DFT results

La4Pd2Zn3Ag3 (Fmm2, orthorhombic) by HSE06 hybrid DFT → volume of the conventional unit cell (Z = 4) 1144 Å³, volume per atom 23.83 Å³
Hg3Ga2Te5Br2 (C2, monoclinic) by r²SCAN+rVV10 → volume of the conventional unit cell (24 atoms) 794.4 Å³
löllingite-type RuAs2 by PW91 → volume of the conventional unit cell 103.2 Å³, number of formula units Z 2
YScFe4 (F-43m) by SevenNet-l3i5 (machine-learned potential) → volume of the conventional unit cell (24 atoms) 363.8 Å³
TaMoC2 (Imm2, orthorhombic) by DFT (PBEsol) → volume of the conventional unit cell (Z = 2) 85.82 Å³
La2ZrS5 (Pnma, orthorhombic) by r2SCAN meta-GGA → volume of the conventional unit cell 710.1 Å³, number of formula units Z 4
TiVGe2Si2 (F222) by DFT-LDA → volume of the conventional unit cell 328.2 Å³, number of atoms in the cell 24
hcp Nb (P63/mmc) by DFT (PBE) → volume of the conventional unit cell 37.73 Å³, number of atoms in the cell 2
Sn2SSe (Pmm2, orthorhombic) by DFT (PBEsol) → volume of the conventional unit cell 100.9 Å³, number of formula units Z 1, volume per atom 25.22 Å³
Cu4Zn4AsP3 (P-43m, cubic) by r²SCAN+rVV10 → volume of the conventional unit cell 181.3 Å³, number of formula units Z 1
BiSb2Te (R3m, rhombohedral) by r²SCAN+rVV10 → volume of the conventional unit cell (hexagonal axes) 373.0 Å³, number of formula units Z 3, volume per atom 31.08 Å³
Zr6PtSi2 (P-62m) by rSCAN → volume of the conventional unit cell (Z = 1) 179.5 Å³, volume per atom 19.94 Å³
LuCuAu2Cl6 (P-1, triclinic) by r2SCAN meta-GGA → volume of the conventional unit cell (10 atoms) 256.3 Å³
HgPbSe2 (P-4m2, tetragonal) by PET-OMat-S (machine-learned potential) → volume of the conventional unit cell (8 atoms) 284.1 Å³
Ca3V2O7 (Cmc21) by HSE06 hybrid DFT → volume of the conventional unit cell (Z = 4) 552.0 Å³
PbBr2 (P-3m1, trigonal) by DFT-LDA → volume of the conventional unit cell 97.41 Å³, number of atoms in the cell 3